With r2SCAN meta-GGA, we obtain for AuNZr2 [Cmcm] a unit cell volume of 256.5 Å³, a number of atoms in the cell of 16 and a volume per atom of 16.03 Å³.